Task: estimate the r2SCAN meta-GGA result for Na₂CdHfSe₂Te₂ in Fmm2, #42 (remark: doubtful).
Answer: effective mass of electrons 0.48 m₀

Q: What does r²SCAN+rVV10 give for a (0 1 0) slab of silver manganese indium telluride AgMnInTe₃ in Cm, #8 (top layer AgMnInTe₃, then AgMnInTe₃)?
A: The surface relaxation Δz of the outer In atoms (relative to the slab center, outward positive) is -0.58 angstrom, the surface relaxation Δz of the outer Ag atoms (relative to the slab center, outward positive) is -0.71 angstrom and the surface relaxation Δz of the outer Mn atoms (relative to the slab center, outward positive) is -0.91 angstrom.

Task: estimate the r2SCAN meta-GGA result for the scandium palladium germanide ScPd₅Ge in P4/mmm, #123.
Answer: ħω_p 3.87 eV, root-mean-square Fermi velocity 7.27 ×10⁵ m/s, interconnect figure of merit ρλ 25.1 ×10⁻¹⁶ Ω m², lowest plasma frequency ωp 3.71 eV, maximum Drude plasma frequency 3.95 eV and ρλ along the most favorable axis 24.4 ×10⁻¹⁶ Ω m²

Q: What does r²SCAN with HSE06 band edges give for an aluminum vacancy in CaFe2O4-type MgAl₂O₄ (site 4c at 0.06 0.25 0.38, in the growth that favours it most) (remark: further charges may be stable)?
A: The energy of formation for net charge +1 with the electron chemical potential at the VBM is 3.99 eV, the energy of formation for net charge 0 with the electron chemical potential at the VBM is 5.25 eV, the energy of formation for net charge -1 with the electron chemical potential at the VBM is 6.69 eV, the energy of formation for net charge -2 with the electron chemical potential at the VBM is 7.19 eV and the energy of formation for net charge -3 with the electron chemical potential at the VBM is 10.14 eV.

Q: What does LDA (VWN) give for I substituting for Cl in Eu2H3Cl in P-3m1 (1 in 4)?
A: The total spin moment ms of the cell is 55.98 μ_B and the largest atomic spin magnetic moment is 6.817 μ_B.

Task: estimate the r²SCAN+rVV10 shifted to the HSE06 gap result for the americium iodide AmI₂ in P2₁/c, #14.
Answer: refractive index in the long-wavelength limit 2.22, optical dielectric constant 4.91, real part of the complex refractive index at 589 nm 2.40, double refraction at long wavelengths 0.047, 589 nm birefringence 0.072 and E_onset (direct absorption, α = 1/μm) 2.51 eV

Task: estimate the r2SCAN meta-GGA result for the lutetium copper sulfide LuCuS₂ in Pnma, #62 (at 300 K).
Answer: κL ∥ a (within one 100 nm grain) 1.1 W/mK, single-grain lattice thermal conductivity κl (b axis, 100 nm grain) 1.8 W/mK and c-axis κph within one 100 nm crystallite 1.2 W/mK

Task: estimate the r2SCAN meta-GGA result for BaIn₂ intermetallic in Imma, #74.
Answer: magnetic moment 0.0 μB/atom

Task: estimate the r²SCAN+rVV10 result for Rb₂PdBr₃Cl in Amm2, #38.
Answer: per-atom electron population of the occupied Rb(4p) states 6.0, centroid of the occupied Rb 4p PDOS (E_VBM = 0) -9.44 eV, per-atom electron population of the occupied Pd(4d) states 8.9, centroid of the occupied Pd 4d PDOS (E_VBM = 0) -1.44 eV, per-atom electron population of the occupied Br(4p) states 5.5 and centroid of the occupied Br 4p PDOS (E_VBM = 0) -1.78 eV

Task: estimate the r²SCAN+rVV10 result for Na₄AlNH₄ in P3m1, #156.
Answer: calculated Eg 1.8 eV

Q: What does r2SCAN meta-GGA give for the francium strontium niobium oxide FrSr₂Nb₃O₁₀ in P4/mmm, #123?
A: The in-plane (ab) hole effective mass is 2.3 m₀ and the hole effective mass along the c axis is 24 m₀.

Q: What does r²SCAN+rVV10 give for the cesium bismuth copper bromide CsBiCuBr₅ in C2/c, #15?
A: The enthalpy of formation is -1.0 eV atom⁻¹.

Task: estimate the r²SCAN+rVV10 result for Sn(SO₄)₂·2H₂O in P2₁/c, #14.
Answer: electron affinity of an isolated layer 4.07 eV, vertical distance between the top and bottom atoms of a layer 4.89 angstrom, stacking period per layer in the parent crystal 6.65 angstrom and nearest atom-pair distance across the interlayer gap 1.60 angstrom

Q: What does r²SCAN+U+rVV10 give for CdI2-type NiO₂ (at 300 K)?
A: The frequency below which phonons contribute 50% of κL in 100 nm grains is 204 cm⁻¹ and the frequency below which phonons contribute 90% of κL in 100 nm grains is 384 cm⁻¹.

Task: estimate the r²SCAN+SOC result for holes in the valence band of silver scandium vanadium oxide AgScV₂O₇ in C2, #5.
Answer: Seebeck coefficient (1e+18 cm⁻³ doping, 600 K) 729 uV/K, Seebeck coefficient (1e+19 cm⁻³ doping, 600 K) 531 uV/K, Seebeck coefficient (1e+20 cm⁻³ doping, 600 K) 334 uV/K and Seebeck coefficient (1e+21 cm⁻³ doping, 600 K) 144 uV/K

Q: What does SevenNet-0 (machine-learned potential) give for the lithium palladium oxide Li₂PdO₃ in C2/m, #12?
A: The atomic volume is 9 Å3/atom.

Task: estimate the r2SCAN meta-GGA result for RhPd2Ga3 in P4/mmm.
Answer: bare intraband plasma frequency ħω_p 5.84 eV, minimum principal-axis bare plasma energy ħω_p,min 5.77 eV, lowest plasmon excitation energy 18.22 eV, plasmonic figure of merit −ε′/ε″ at 633 nm 0.52, solar absorptance of an opaque sample 37 % and visible transmittance T_vis at a film thickness of 10 nm 40 %

Q: What does r2SCAN meta-GGA give for a (0 0 1) slab of HfNbMn₄Al₂ intermetallic in P4/mmm, #123?
A: The surface energy γ is 1.7 J m-2.

Task: estimate the r²SCAN+rVV10 with HSE06 band edges result for P63/mmc GaS(0001) on Fm-3m PbSe(100).
Answer: valence band offset ΔEv (positive if lower in PbSe) -1.60 eV

Task: estimate the r²SCAN+rVV10 result for C16H12Br2N4Zn in P-1.
Answer: calculated Eg 2.4 eV

Q: What does HSE06 hybrid DFT give for the gallium chromium oxide GaCrO₃ in C2/m, #12?
A: The enthalpy of formation is -2.2 eV atom⁻¹.

Task: estimate the r2SCAN meta-GGA result for Sc₃Pd₅Zn intermetallic in P6₃/mcm, #193.
Answer: ρλ along the worst axis 13.4 ×10⁻¹⁶ Ω m²

Task: estimate the HSE06 hybrid DFT result for antisite copper on the scandium sublattice in barium copper scandium sulfide BaCuScS₃ in Cmcm, #63 (remark: further charges may be stable).
Answer: charge-state transition level (0/−1) referenced to the VBM 0.02 eV, charge-state transition level (0/−1) under the CBM 1.75 eV, charge-state transition level (−1/−2) referenced to the VBM 0.59 eV and charge-state transition level (−1/−2) under the CBM 1.18 eV

Q: What does diffusion Monte Carlo on cohesion (with LDA's fixed nodes, against r²SCAN) give for the cesium lithium magnesium sulfide CsLiMgS₂ in I4̄m2, #119?
A: The DMC correction to the cohesive energy is 0.04 eV atom⁻¹.

Q: What does DD-RSH-CAM give for Tb on Na's site in KNaS in Pnma (remark: further charges may be stable; 4f levels left out)?
A: The charge-state transition level (+2/+1) referenced to the VBM is 4.05 eV and the charge-state transition level (+2/+1) under the CBM is 0.83 eV.

Task: estimate the r2SCAN meta-GGA result for LaMg₁₁Zn intermetallic in C2/m, #12.
Answer: 46 component of the elastic stiffness tensor in Voigt notation 0.0 GPa

Q: What does r²SCAN+DMFT at 600 K give for the barium technetium oxide Ba₇Tc₈O₂₄ in Pm3̄m, #221 (double counting: following, bands: r2scan, kelvin: 600)?
A: The spectral weight on magnetic ions normalised to the total at the poorer edge of the DMFT energy gap, assigned 0 if there is no gap or a broad band sets it is 0.00 %.

Q: What does r²SCAN+U give for the indium chromium fluoride InCrF₄ in C2/c, #15?
A: The 11 component of the elastic stiffness tensor in Voigt notation is 72.9 GPa, the 12 component of the elastic stiffness tensor in Voigt notation is 19.4 GPa, the 13 component of the elastic stiffness tensor in Voigt notation is 27.4 GPa, the 22 component of the elastic stiffness tensor in Voigt notation is 61.6 GPa, the 23 component of the elastic stiffness tensor in Voigt notation is 31.0 GPa and the 33 component of the elastic stiffness tensor in Voigt notation is 62.0 GPa.

Q: What does r2SCAN meta-GGA give for the barium boride Ba₃B₂ in P4/mmm, #123?
A: The highest magnetic moment on any atom is 0.13 μ_B, the magnetisation μ0M is 0.00 T, the spin polarization ratio at the Fermi energy (absolute value) is 15 % and the energy of the lowest non-ferromagnetic order relative to the ferromagnetic state is 469 meV per magnetic atom.

Task: estimate the r2SCAN meta-GGA result for a (1 0 0) slab of MgHf₂Pt₂ intermetallic in P4/mbm, #127 (top layer a half-occupied layer of Mg, then Pt).
Answer: surface relaxation Δz of the outer Mg atoms (relative to the slab center, outward positive) -0.23 angstrom

Task: estimate the DFT (PBEsol) result for Nb7P4 in C2/m.
Answer: ΔSC 0.35 meV, relative spread of SC gap values 32 %, London penetration depth λL 96 nm, SC coherence length (ξ) 100 nm, electronic heat capacity coefficient renormalised by electron-phonon coupling 21 mJ/(K² mol of formula units) and DOS at EF summed over both spin channels 0.53 per eV per atom

Q: What does HSE06 hybrid DFT give for BaSb₂As₂O₁₁ in R3̄m, #166?
A: The lowest optical phonon frequency at Γ (imaginary shown as negative) is -175.1 cm⁻¹.